Simulation summary

r2SCAN+rVV10 shifted to the HSE06 gap gives UY<sub>2</sub>Ca<sub>3</sub>As<sub>6</sub> in C2/m a theoretical optical absorption onset relative to E<sub>g</sub> of 0.03 eV, a photon energy at which the direct absorption coefficient reaches 10 μm⁻¹ of 1.73 eV, a direct absorption coefficient at 589 nm of 29 per μm and a limiting efficiency of a 0.5-micrometre-thick solar cell based on the direct absorption spectrum of 32.1 %.